Computed values

r²SCAN gives SnNi₄Zr in F4̄3m a magnetic polarization J of 0.092 T and a spin polarisation P(EF) of 24 %.

r²SCAN+rVV10 predicts that RbRuN₆H₁₈Cl₄O₈ in R3̄ has a magnetic polarization J of 0.030 T.

r²SCAN+U gives PuNa₂CsCl₆ in R3 a magnetic polarization J of 0.19 T.

r²SCAN+U gives MoHg₃Se₂F₆ in P1̄ a magnetic polarization J of 0.10 T.

r²SCAN predicts that Mn6Ga2N in P4/mmm has a magnetic polarization J of 0.72 T and a spin polarisation P(EF) of -2 %.

r²SCAN gives Sr in R-3m a magnetic polarization J of 0.016 T and a spin polarisation P(EF) of -34 %.

r²SCAN+U gives Rb₂Ni(H₂P₂O₇)₂·2H₂O in P1̄ a magnetic polarization J of 0.064 T.

r²SCAN gives Mn₅V₄Hf in P4/mmm a magnetic polarization J of 0.29 T and a spin polarisation P(EF) of -4 %.